DFT-r2SCAN predicts that Ba2PtAu6Bi (C2/m) has a formation energy of -0.49 eV atom⁻¹. vdW-DF predicts that Mg$_{3}$Mn$_{3}$Se$_{2}$Te$_{4}$ (No. 156) (remark: doubtful: it includes the strain energy of another functional's geometry) has a formation energy of -0.67 eV atom⁻¹. WC predicts that Sr$_{2}$ZnAsBi (No. 36) has a formation energy of -0.88 eV atom⁻¹. DFT-r2SCAN predicts that InGa$_{3}$AsSb$_{3}$ (No. 38) has a formation energy of -0.26 eV atom⁻¹. DFT-PBEsol gives Ti4GeN2 (Cmcm) a formation energy of -1.45 eV atom⁻¹. DFT-r2SCAN gives B$_{13}$N$_{2}$ (No. 12) a formation energy of -0.26 eV atom⁻¹. r²SCAN+rVV10 gives La$_{4}$SiSbSe$_{2}$ (No. 10) a formation energy of -1.73 eV atom⁻¹. PET-OMAD-S (machine-learned potential) gives AuAgTe4 (P2/c) a formation energy of -0.05 eV atom⁻¹. DFT-PBEsol predicts that Hf$_{4}$Mn (No. 87) has a formation energy of -0.05 eV atom⁻¹. r²SCAN+rVV10 predicts that CeYAs$_{2}$ (No. 166) has a formation energy of -1.77 eV atom⁻¹. SOGGA gives Ba2IrCuCd4 (Amm2) (remark: doubtful: it includes the strain energy of another functional's geometry) a formation energy of -0.13 eV atom⁻¹. DFT-r2SCAN predicts that Cr2NiRh (P4/mmm) has a formation energy of -0.07 eV atom⁻¹. Measurements on HfO2 (monoclinic, P21/c) find a formation enthalpy of -1144.7 kJ/mol, or -3.9547 eV/atom (298 K). r²SCAN+rVV10 predicts that cubic HfO2 (Fm-3m) has a formation energy of -3.79 eV atom⁻¹. PET-OMAD-S (machine-learned potential) gives YZnPS (No. 166) (remark: doubtful: it includes the strain energy of another functional's geometry) a formation energy of -1.20 eV atom⁻¹. DFT-r2SCAN gives WRh$_{6}$Pt (No. 12) a formation energy of -0.15 eV atom⁻¹. r²SCAN+rVV10 predicts that PtBi2 (Pnnm) has a formation energy of -0.27 eV atom⁻¹. DFT (LDA) gives vanadium diphosphide (No. 12) a formation energy of -0.76 eV atom⁻¹. DFT-r2SCAN gives TaCu$_{4}$Al$_{3}$ (No. 123) a formation energy of -0.18 eV atom⁻¹. DFT-r2SCAN gives a random solid solution of Zn$_{0.622}$Pb$_{0.378}$S (No. 216) (remark: The cell didn't keep the structure that is given, since its atoms moved up to 1.4 Å from their sites and it was strained by 6%, so its values are those of a distorted form) a formation energy of -0.72 eV atom⁻¹. DFT-PBEsol predicts that Mn2CoPb3 (Cmmm) has a formation energy of 0.33 eV atom⁻¹. DFT-r2SCAN gives Ti8PtCu3 (P4/mmm) a formation energy of -0.26 eV atom⁻¹. Measurements on Ni3Al (L1_2, Pm-3m) find a formation enthalpy of -37.5 kcal/mol. DFT-PBEsol predicts that D022 trinickel aluminide has a formation energy of -0.41 eV atom⁻¹. r²SCAN+rVV10 gives SnH6S2Cl6 (P213) a formation energy of -0.68 eV atom⁻¹. DFT-r2SCAN gives Cs2LiCuH4 (Fddd) a formation energy of -0.30 eV atom⁻¹.